Computed values

Y2Si (R-3m) by DFT (r2SCAN) -> min. optical phonon freq. at Γ (imag. as negative) 131.9 cm⁻¹
Ta2GaC MAX phase (P63/mmc), +1.2% uniaxial strain along [1-100] by hybrid DFT (HSE06) -> min. optical phonon freq. at Γ (imag. as negative) 64.00 cm⁻¹